Computed values

We ran HSE06 with independent particles on monoclinic calcium manganese fluoride CaMn2F10 (C2, no. 5) and found that its constringence from HSE06 hybrid-functional bands is 29.6, its ε_∞ (HSE06-IPA) is 2.37 and its HSE06 absorption coefficient at 193 nm is 27.95 per μm.
We ran PET-MAD-S 1.6 (machine-learned potential) on V2MoPd (P4/mmm) (remark: without LO-TO splitting) and found that its highest-frequency Γ mode without LO–TO splitting is 266 1/cm.
When orthorhombic intermetallic La4NiSn8 (Pmm2, no. 25) is calculated with r2SCAN, the average Bader volume of La is 24.2 Å3, the average Bader volume of Ni is 16.7 Å3 and the average Bader volume of Sn is 31.6 Å3.
When C20H6F10N2 (P-1) is calculated with r2SCAN+rVV10, the electron occupation of the 2p subshell per carbon atom is 2.4, the occupied C 2p band center relative to the valence band maximum is -5.73 eV, the electron occupation of the 1s subshell per hydrogen atom is 0.7, the occupied H 1s band center relative to the valence band maximum is -6.09 eV, the electron occupation of the 2p subshell per nitrogen atom is 3.5 and the occupied N 2p band center relative to the valence band maximum is -3.58 eV.
When cubic cesium strontium plutonium oxide Cs4SrPu3O12 (Im-3m, no. 229) is calculated with HSE06, the calculated min. direct gap is 2.06 eV.
When orthorhombic intermetallic TiPd6Au2 (Fmmm, no. 69) is calculated with r2SCAN, the average interband ε₂ between 800 and 2500 nm is 39.
We ran r2SCAN on a ScRu/3C-SiC(110) stack and found that its interfacial energy is 0.75 J m-2.
When monoclinic intermetallic Sc8OsAg2 (C2/m, no. 12) is calculated with r2SCAN, the solar absorptance at zero transmittance is 48 %, the visible light transmittance of a 10 nm film is 27 %, the bandwidth of hyperbolic dispersion is 0.00 eV and the average interband ε₂ between 800 and 2500 nm is 34.
When monoclinic intermetallic SrMg3In2 (C2/m, no. 12) is calculated with r2SCAN+rVV10, the V/N is 27.1 Å3/atom.
We ran HSE06 on N on Al's site in GaAl3N4 (Cm) (site 2a at 0.5 0 0.5) (remark: further charges may be stable) and found that its (−1/−2) thermodynamic transition level above the valence band edge is 3.51 eV, its (−1/−2) thermodynamic transition level below the conduction band edge is 1.38 eV, its (−2/−3) thermodynamic transition level above the valence band edge is 3.89 eV and its (−2/−3) thermodynamic transition level below the conduction band edge is 1.00 eV.
We ran r2SCAN+U on tetragonal strontium calcium iron oxide Sr4CaFe5O15 (P4/m, no. 83) and found that its V_zz at the Sr nucleus is 0.41 ×10²¹ V/m², its Sr quadrupolar asymmetry parameter η_Q is 0.87, its absolute value of the nuclear quadrupole coupling constant of strontium is 3.06 MHz, its highest NQR transition frequency for Sr is 0.477 MHz and its V_zz at the Ca nucleus is 0.01 ×10²¹ V/m².
When Rh at the Si position in orthorhombic Si2ON2 (Cmc21, no. 36) is calculated with DD-RSH-CAM, the ZPL energy for electron capture by the 0 charge state is 4.71 eV, the reorganisation energy λ for electron capture by a centre of charge 0 is 1.08 eV, the mean phonon energy ħω for electron capture at q = 0 is 93 meV, the classical energy barrier to non-radiative electron capture by the defect in charge state 0 is 3.06 eV, the PL band maximum ħω_max for radiative capture of a CBM electron in charge state 0 is 3.63 eV and the emission FWHM at room temperature for electron capture in charge state 0 is 0.77 eV.
We ran r2SCAN+rVV10 on a film of cubic calcium oxide (100) on hexagonal magnesium boron nitride (10-12) and found that its work of separation W_sep is 1.10 J m-2, its shortest interfacial contact distance is 1.93 Å and its interfacial dipole is -0.378 eV.
When the (010) surface of GaAl3N2P2 (Cm) (6.9 Å film) is calculated with r2SCAN, the surface ionization potential is 5.46 eV.
We ran r2SCAN+rVV10 shifted to the HSE06 gap on C10H24AlN3 (P-1) and found that its lowest photon energy with direct absorption coefficient α_dir ≥ 1 μm⁻¹ is 6.01 eV, its calculated absorption onset relative to the band gap is 0.42 eV, its lowest photon energy with direct absorption coefficient α_dir ≥ 10 μm⁻¹ is 6.38 eV, its optical absorption coefficient for vertical transitions at a wavelength of 589 nm is 0.00 per μm and its η_max of an ideal 0.5 μm thick solar cell (direct transitions only) is 0.0 %.
We ran HSE06 on Sb at the Si position in glassy Hf–Si–O (16.7 at.% Hf, 16.7 at.% Si and 66.7 at.% O) (site-averaged) (remark: this method failed its lab check; a learned potential made the glass) and found that its (+1/0) thermodynamic transition level above the valence band edge is 2.79 eV, its (+1/0) thermodynamic transition level below the conduction band edge is 3.15 eV, its (0/−1) thermodynamic transition level above the valence band edge is 2.06 eV, its (0/−1) thermodynamic transition level below the conduction band edge is 3.88 eV, its (+1/−1) thermodynamic transition level above the valence band edge is 2.42 eV and its (+1/−1) thermodynamic transition level below the conduction band edge is 3.52 eV.
When rhombohedral sodium hafnium tungsten oxide Na2HfWO6 (R-3, no. 148) is calculated with r2SCAN, the average electronic part of the relative permittivity is 4.730, the orientationally averaged refractive index in the long-wavelength limit is 2.175 and the refractive index difference n_e − n_o is 0.019.
We ran r2SCAN on rhombohedral lanthanum iridium phosphide LaIrP2 (R-3m, no. 166) and found that its E_form is -1.22 eV atom⁻¹.
We ran HSE06 on a (100)-oriented surface of K2NiF4-type Ba2SnO4 (8.3 Å thick film) and found that its surface electron affinity χ is 1.38 eV.
We ran r2SCAN shifted to the HSE06 gap on orthorhombic rubidium promethium fluoride RbPm2F7 (Cmmm, no. 65) and found that its refractive index for 589 nm light polarised parallel to the a-axis is 1.46, its refractive index along the b axis at 589 nm is 1.46 and its refractive index at 589 nm for light polarized along c is 1.45.
We ran r2SCAN with HSE06 band edges on P at the Si position in wurtz-kesterite Ag2ZnSiS4 (remark: further charges may be stable) and found that its (+1/−1) thermodynamic transition level above the valence band edge is 2.16 eV and its (+1/−1) thermodynamic transition level below the conduction band edge is 0.79 eV.
We ran r2SCAN with HSE06 band edges on Mg at the In position in 3R-AgInO2 and found that its number of singly occupied orbitals in the 0 charge state is 1 and its number of singly occupied orbitals in the -1 charge state is 0.00.
We ran HSE06 with spin–orbit coupling on holes in Ba3Hf2O5S2 (I4/mmm) and found that its maximum power factor divided by relaxation time at room temperature is 40 ×10¹⁰ W/(m K² s), its maximum power factor divided by relaxation time at 600 K is 73 ×10¹⁰ W/(m K² s) and its maximum power factor divided by relaxation time at 900 K is 92 ×10¹⁰ W/(m K² s).
When cubic Sc2O3 is calculated with r2SCAN, the wavenumber of the most intense Raman band is 415 1/cm, the strongest Raman peak area as % of total spectral area is 68, the scattering efficiency of the strongest Raman-active phonon is 320 ×10⁻⁹ per cm per sr, the total Raman scattering efficiency is 470 ×10⁻⁹ per cm per sr and the directionally averaged high-frequency permittivity is 4.26. In experiments on it, the electronic permittivity is 4 (square of refractive index).
When trigonal potassium magnesium chromium bromide KMgCrBr6 (P-31c, no. 163) is calculated with r2SCAN+U+rVV10, the T_C is 4.2 K, the mean-field critical temperature is 6.0 K, the T_CW is 6.0 K, the magnon bandwidth W is 1.5 meV, the spin-wave stiffness constant D is 6.8 meV Å² and the A_ex is 0.03 pJ/m.
When monoclinic Ag2Al2SeS3 (C2, no. 5) is calculated with r2SCAN, the elastic stiffness C46 is -4.7 GPa.
We ran r2SCAN on LaAu3Al4 (P4/mmm) and found that its calculated electronic band gap is 0.00 eV.
When a vacant F site in monoclinic Rb2Bi2(SeO3)3F2 (Cm, no. 8) (growth conditions most conducive to defect formation) is calculated with r2SCAN with HSE06 band edges (remark: further charges may be stable), the ΔE_f(q = +1) with the Fermi energy at the VBM is -1.35 eV, the ΔE_f(q = 0) with the Fermi energy at the VBM is 1.66 eV and the ΔE_f(q = -1) with the Fermi energy at the VBM is 4.41 eV.
When cubic Ba2ZrPoO6 (Fm-3m, no. 225) is calculated with r2SCAN, the modulus of rigidity is 78 GPa and the modulus of elasticity in tension is 197 GPa.
We ran r2SCAN on tetragonal intermetallic Ti5VCo4 (P4/mmm, no. 123) and found that its optical absorption per unit volume of a small spherical particle in water between 400 and 700 nm is 8.7 μm²/μm³ and its optical absorption per unit volume of a small spherical particle in water between 700 and 1350 nm is 5.3 μm²/μm³.
When monoclinic N (C2/m, no. 12) is calculated with GLLB-SC (remark: doubtful: the differences between the cells may be largely numerical noise or rounding), the CBM effective mass is 2.50 m_e.
We ran r2SCAN+rVV10 on P63/mmc Re(10-10) on F-43m AgI(111)A, fit 3 (remark: this method failed a lab check: work of separation) and found that its work of separation W_sep is 1.54 J m-2.